Compound & Symmetry & Theory & Result \\
\hline
zinc-blende GaSb & F-43m & DFT-LDA & volume of the unit cell 222.1 Å³; number of formula units Z 4 \\
Sr3O5C & Pnma & r2SCAN meta-GGA & volume of the unit cell 486.7 Å³; number of formula units Z 4; volume per atom 13.52 Å³ \\
VTaGe2Si2 & Amm2 & PET-MAD-S 1.6 (machine-learned potential) & volume of the unit cell (12 atoms) 172.3 Å³; volume per atom 14.36 Å³ \\
IrFeCsO6 & P312 & r2SCAN+U & volume of the unit cell (Z = 1) 155.2 Å³; volume per atom 17.25 Å³ \\
Si3GeC4 & Cm & r2SCAN meta-GGA & volume of the unit cell (32 atoms) 342.8 Å³ \\
AuPt3Ca2Ge4 & P-4m2 & r2SCAN meta-GGA & volume of the unit cell (10 atoms) 191.9 Å³ \\
SnMg8Si3 & Pm-3m & DFT (PBE) & volume of the unit cell (12 atoms) 270.7 Å³ \\
PtPd2Mg2Na & Cmmm & r2SCAN meta-GGA & volume of the unit cell (Z = 2) 226.4 Å³ \\
CsCl-type MgRh & - & MACE-MPA-0 (machine-learned potential) & volume of the unit cell (2 atoms) 30.79 Å³ \\
TaIrRuSe6 & Pmn2_1 & r2SCAN+rVV10 & volume of the unit cell 772.2 Å³; number of atoms in the cell 36; volume per atom 21.45 Å³ \\
W8Cu3Bi4TlO32 & P-1 & HSE06 hybrid DFT & volume of the unit cell 666.2 Å³; number of formula units Z 1; volume per atom 13.88 Å³ \\
GaIn2TeSe2 & Cm & HSE06+D3 & volume of the unit cell 738.4 Å³; number of formula units Z 4 \\
AuTa & Cmme & MACE-MPA-0 (machine-learned potential) & volume of the unit cell 143.9 Å³; number of formula units Z 4 \\
K2SiO3 & C2/c & DFT (PBE) & volume of the unit cell (Z = 4) 450.4 Å³ \\
La24V7O48B & P1 & HSE06 hybrid DFT & volume of the unit cell 1269 Å³; number of formula units Z 1 \\
Cd4ScZr3 & I4mm & r2SCAN+SOC & volume of the unit cell 351.6 Å³; number of atoms in the cell 16; volume per atom 21.97 Å³ \\
CoTiSi & Pnma & r2SCAN meta-GGA & volume of the unit cell (Z = 4) 153.6 Å³; volume per atom 12.80 Å³ \\
C4H7I2NTe2 & Cc & r2SCAN meta-GGA & volume of the unit cell (64 atoms) 1129 Å³; volume per atom 17.65 Å³ \\
HfTiN2 & P4/mmm & LAK & volume of the unit cell (4 atoms) 43.57 Å³ \\
zinc germanium dinitride & P3m1 & RPBE & volume of the unit cell (Z = 1) 48.91 Å³; volume per atom 12.23 Å³ \\
Bi4GaIn3 & P-4m2 & HSE06 hybrid DFT & volume of the unit cell (8 atoms) 294.2 Å³; volume per atom 36.77 Å³ \\
Ag2Mg3La & P6/mmm & r2SCAN meta-GGA & volume of the unit cell 418.9 Å³; number of atoms in the cell 18 \\
LaY2AlO6 & Cm & DFT (PBE) & volume of the unit cell 282.3 Å³; number of atoms in the cell 20 \\
In2ZnLaMg & I-4m2 & r2SCAN meta-GGA & volume of the unit cell 247.5 Å³; number of atoms in the cell 10 \\